First-principles data

Compound & Symmetry & System & Theory & Remark & Surface formation energy [J m-2] \\
\hline
triclinic C$_{2}$H$_{7}$GdO$_{8}$S & P$\bar{1}$, No. 2 & (01$\bar{1}$)-oriented surface, H (out of HO) termination above H (out of GdC$_{2}$H$_{2}$O$_{2}$), O, O, H, H, H, GdC$_{2}$HO$_{2}$ (out of GdC$_{2}$H$_{2}$O$_{2}$), O (out of HO) and O & r2SCAN+rVV10 & - & 0.46 \\
monoclinic YSO$_{5}$H & P2$_{1}$/c, No. 14 & (100)-oriented surface, OH termination above O and O & r2SCAN & - & 0.63 \\
monoclinic ordered BaSrTa$_{1.5}$Nb$_{0.5}$O$_{7}$ & Cm, No. 8 & (001)-oriented surface & r2SCAN & - & 0.68 \\
beta-HgS & - & (100)-oriented surface, a half-occupied layer of Hg termination above S & r2SCAN+rVV10 & - & 0.31 \\
alpha-V$_{2}$Zn$_{3}$O$_{8}$ & - & (130)-oriented surface, O (out of ZnO$_{2}$) termination above O (out of VO), Zn, a half-occupied layer of O, V (out of VO), O, ZnO (out of ZnO$_{2}$) and O & r2SCAN & - & 0.63 \\
monoclinic KErS$_{2}$O$_{8}$ & P2$_{1}$/c, No. 14 & (021)-oriented surface, K (out of KS) termination above O, O, K, O, S (out of KS) and S & r2SCAN & - & 0.46 \\
zinc blende InN & - & (110)-oriented surface & r2SCAN & - & 1.53 \\
orthorhombic Bi$_{2}$SnAu & Pmmn, No. 59 & (100)-oriented surface, 5.9 Å film & mBEEF & doubtful: it includes the strain energy of another functional's geometry & 0.42 \\
trigonal Hg$_{3}$Mg$_{2}$Er & P$\bar{3}$m1, No. 164 & (10$\bar{1}$3)-oriented surface & LDA & - & 0.96 \\
orthorhombic RuWO$_{4}$ & Cmmm, No. 65 & (100)-oriented surface, 10.2 Å film & r2SCAN+rVV10 & doubtful: it includes the strain energy of another functional's geometry & 2.06 \\
orthorhombic SnPd$_{4}$Sb & Pnma, No. 62 & (012)-oriented surface & r2SCAN & - & 0.97 \\
hexagonal Ba$_{5}$As$_{3}$ & P6$_{3}$/mcm, No. 193 & (0001)-oriented surface, a half-occupied layer of Ba termination above Ba$_{3}$As$_{3}$ & r2SCAN+rVV10 & - & 0.55 \\
monoclinic Cd$_{2}$MgTe$_{3}$ & Cc, No. 9 & (101)-oriented surface & r2SCAN & - & 0.31 \\
cubic WZnO$_{4}$ & F$\bar{4}$3m, No. 216 & (110)-oriented surface & r2SCAN & - & 0.36 \\
Mg4CuZn & I422 & (100) surface, 9.8 Å film & PBEsol & - & 1.05 \\
rhombohedral Bi$_{2}$SbTe & R$\bar{3}$m, No. 166 & (11$\bar{2}$0)-oriented surface, 13.8 Å film & HSE06 & doubtful: it includes the strain energy of another functional's geometry & 0.16 \\
cubic Cu$_{3}$AsTe$_{4}$ & P$\bar{4}$3m, No. 215 & (111)-oriented surface & r2SCAN+rVV10 & - & 0.44 \\
BePtBr6 & Ibam & (310) surface & r2SCAN & - & 0.03 \\
cubic AgPd$_{6}$Fe & Fm$\bar{3}$m, No. 225 & (100)-oriented surface & r2SCAN & - & 1.61 \\
urusovite CuAlO$_{5}$As & - & (100)-oriented surface, Cu termination above O & r2SCAN & - & 0.91 \\
tetragonal InAc$_{2}$Ge$_{2}$ & P4/mbm, No. 127 & (201)-oriented surface & PBEsol & - & 0.84 \\
CaIrInGa2Al & Pmma & (001) surface, 21.3 Å film & HSE06 & doubtful: it includes the strain energy of another functional's geometry & 1.10 \\
cubic Ag$_{2}$YLa & Fm$\bar{3}$m, No. 225 & (110)-oriented surface, 5.2 Å film & r2SCAN+SOC & doubtful: it includes the strain energy of another functional's geometry & 0.91 \\
D024 Pt$_{3}$Hf & - & (0001)-oriented surface & r2SCAN & - & 1.97 \\
orthorhombic AlLaBa$_{2}$Te$_{5}$ & Cmc2$_{1}$, No. 36 & (010)-oriented surface, Te termination above Te & r2SCAN+rVV10 & - & 0.47 \\
K3Mg4Ga4(NO)F24·H2O & P1 & (101) surface & r2SCAN & perhaps lowered by a distortion & 0.77 \\
TiMnO$_{3}$-II & - & (01$\bar{1}$5)-oriented surface & r2SCAN+U & - & 1.26 \\
hexagonal W$_{2}$Ta$_{2}$HfB$_{4}$C$_{3}$ & P$\bar{6}$m2, No. 187 & (0001)-oriented surface & PBEsol & - & 4.14 \\
hcp Re & P63/mmc & (10-10) surface, ending in Re over Re & r2SCAN & - & 3.11 \\
cubic Ta$_{3}$SiN$_{4}$ & Pm$\bar{3}$m, No. 221 & (210)-oriented surface & r2SCAN & perhaps lowered by a distortion & 0.33 \\
tetragonal TiZn$_{4}$Mg$_{11}$S$_{16}$ & I4/mmm, No. 139 & (100)-oriented surface & r2SCAN & - & 0.50 \\
MnP-type PtSi & - & (111)-oriented surface & r2SCAN & - & 1.36 \\